Simulation summary

monoclinic Hf<sub>3</sub>N<sub>4</sub> [C2/m, no. 12] by r2SCAN → electron effective mass m* 0.60 m_0
Na3Hg2IrO6 [C2/m] by HSE06 → calculated band gap 0.8 eV
tetragonal AgAl<sub>2</sub>CuS<sub>4</sub> [I-42m, no. 121] by r2SCAN+rVV10 → shear modulus G 27 GPa, E 73 GPa
cubic GaNd<sub>3</sub> [Pm-3m, no. 221] by r2SCAN (remark: metallic, and in good metals electrons carry most of the heat) → κ<sub>el</sub> at 300 K from the Wiedemann–Franz relation 5.6 W/(m K), B/G 2.09, longitudinal sound velocity 3.20 km/s, v<sub>t</sub> 1.73 km/s, Debye velocity 1.93 km/s, Debye temperature 188 K, κ<sub>L</sub>,min 0.40 W/(m K)
monoclinic BrCsHI [Pm, no. 6] by r2SCAN+rVV10 → average atomic basin volume of cesium from Bader analysis 39.7 Å³, average atomic basin volume of hydrogen from Bader analysis 4.6 Å³, average atomic basin volume of iodine from Bader analysis 55.9 Å³, average atomic basin volume of bromine from Bader analysis 42.4 Å³
TiPtSe4 [C2/m], sheet, 1 layer by SOGGA → conduction band minimum below the vacuum level 4.7 eV
orthorhombic CsScSe<sub>3</sub>Zn [Cmcm, no. 63] by HSE06 → calculated direct band gap 2.66 eV, calculated SOC-corrected band gap 2.49 eV
monoclinic Ca<sub>5</sub>Pt<sub>2</sub> (100) [C2/c, no. 15], outermost layer Ca, subsurface Pt by r2SCAN → γ<sub>surf</sub> 0.6 J m-2
Nb4Mo2Ge3C3 [C2/c] by r2SCAN → plasma energy 3.50 eV, r.m.s. Fermi speed 3.55 ×10⁵ m/s, ρλ 15.3 ×10⁻¹⁶ Ω m², lowest free-carrier plasma energy 3.36 eV, plasma frequency along the direction where it is highest 3.66 eV, resistivity × MFP along the best axis 14.1 ×10⁻¹⁶ Ω m²
Ni5Cu3Zn3 [P1] by r2SCAN → elastic constant C<sub>45</sub> -9.7 GPa, elastic constant C<sub>46</sub> -14.4 GPa, elastic constant C<sub>56</sub> -10.2 GPa
I-Cu<sub>2</sub>MoS<sub>4</sub> [I-42m, no. 121], at T = 600 K by r2SCAN+rVV10 → lattice thermal conductivity κ<sub>L</sub> of an individual 100 nm crystallite along the a axis 3.6 W/(m K), b-axis lattice thermal conductivity of a single 100 nm grain 3.6 W/(m K), κ<sub>L</sub> along c in a single 100 nm grain 0.55 W/(m K)
Pu2NSCl2 [Pmc21] by r2SCAN+rVV10 → Pu–N nearest-neighbor distance 2.26 Å, Pu–S nearest-neighbor distance 2.69 Å, Pu–Cl nearest-neighbor distance 2.70 Å
tetragonal As<sub>4</sub>Cd<sub>2</sub>GeSi (114) [I-4, no. 82] by r2SCAN+rVV10 → γ<sub>surf</sub> 0.8 J m-2
rhombohedral AuInLaPd [R3m, no. 160] by r2SCAN → calculated SOC-corrected band gap 0.00 eV
monoclinic AuCa<sub>2</sub>O<sub>3</sub> [C2/m, no. 12] by HSE06 → calculated direct band gap 2.36 eV, calculated SOC-corrected band gap 2.20 eV
pyrite-type PdSb<sub>2</sub> (111) on a cubic Mg<sub>2</sub>Sn (111) substrate by r2SCAN+rVV10 → shortest distance across the interface 2.59 Å
trigonal HNaPRb [P3m1, no. 156] by PBEsol → lowest ω<sub>opt</sub>(Γ) (< 0 if imaginary) 83.46 cm^-1, average ε<sub>∞</sub> 4.923, orientationally averaged refractive index in the long-wavelength limit 2.219
orthorhombic AgBaLaSSe<sub>2</sub> [Cmcm, no. 63], at T = 600 K by r2SCAN+rVV10 → lattice thermal conductivity 0.99 W/(m K), κ<sub>lat</sub> without phonon-isotope scattering 0.99 W/(m K), phonon thermal conductivity for a grain size of 100 nm 0.82 W/(m K), lattice heat diffusivity 0.66 mm²/s, volumetric heat capacity at constant volume 1.50 MJ/(m³ K), anharmonic phonon linewidth as a percentage of phonon frequency (weighted by heat capacity) 4.8
LaNiSb [F-43m], (100) surface, ending in Ni over LaSb, from the bulk band edges by HSE06 → conduction band minimum below the vacuum level 3.3 eV
Y4RuIr [P21/c] by r2SCAN → 4d orbital population per Y atom (occupied states) 1.9, yttrium 4d band centre (filled states only, Fermi level at zero) -1.99 eV, 4d orbital population per Ru atom (occupied states) 7.7, ruthenium 4d band centre (filled states only, Fermi level at zero) -1.84 eV, 5d orbital population per Ir atom (occupied states) 8.2, iridium 5d band centre (filled states only, Fermi level at zero) -2.75 eV
tetragonal BaLa<sub>2</sub>Te<sub>5</sub>Zn [I4/mcm, no. 140] by PET-MAD-S 1.6 (machine-learned potential) → formation energy per atom -1.6 eV atom⁻¹
Ag3MnCr2Se6 [C2/m] by r2SCAN → electronic DOS at the Fermi energy 0.26 per eV per atom
rhombohedral CCdN<sub>2</sub> [R-3m, no. 166], (0001) plane strained biaxially by -1% by PBEsol → E<sub>strained</sub> − E<sub>unstrained</sub> 1.083 meV/atom, direction-averaged in-plane stress σ<sub>ip</sub> (positive for tension) -1.350 GPa
orthorhombic IrLa<sub>2</sub>Si [Amm2, no. 38] by r2SCAN → mean interband ε″ (800–2500 nm) 36
rhombohedral B<sub>12</sub>Ba<sub>7</sub>Ir<sub>12</sub> [R-3m, no. 166] by r2SCAN → volume-normalized absorption cross section of a small nanosphere in water (400–700 nm) 12 μm²/μm³, volume-normalized absorption cross section of a small nanosphere in water (700–1350 nm) 4.9 μm²/μm³
monoclinic BrCrI<sub>2</sub> [C2/m, no. 12] by r2SCAN+U+rVV10 → E above hull 9 meV/atom, mass per unit volume 4.94 g/cm3, ΔH<sub>f</sub> (incl. SOC) -0.691 eV atom⁻¹
ordered ferroelectric Hf<sub>0.5</sub>Zr<sub>0.5</sub>O<sub>2</sub>, Co<sub>i</sub> migration, neutral charge state, unpaired electrons: 1 by CCSD(T) embedded in RPA+ (remark: The program warned of embedding_open_shell_cut; this method missed its lab check) → E<sub>mig</sub> for diffusion along [1 0 0] 1.66 eV
TiVSi [P4/nmm] by PBEsol (remark: without LO-TO splitting) → highest Γ-point phonon frequency 414 cm^-1
orthorhombic AgAu<sub>3</sub>Mg<sub>2</sub>Y<sub>3</sub> [Amm2, no. 38] by r2SCAN → electronic DOS at the Fermi energy 0.72 per eV per atom
amorphous B<sub>28.7</sub>Ca<sub>14.1</sub>O<sub>57.2</sub> by r2SCAN+rVV10 (remark: a learned potential made the glass) → dens. 2.60 g/cm3
amorphous Hf<sub>19.4</sub>Nb<sub>6.7</sub>Y<sub>4</sub>La<sub>3.3</sub>O<sub>66.6</sub> by r2SCAN+rVV10 (remark: a learned potential made the glass) → mass density ρ<sub>m</sub> 7.603 g/cm3, E 117.154 GPa, average cation coordination number 6.450, mean bond length 2.157 Å, formation energy per atom -3.577 eV atom⁻¹
monoclinic Br<sub>4</sub>CrTl [C2/c, no. 15] by r2SCAN+SOC → μ₀M_spin 0.19 T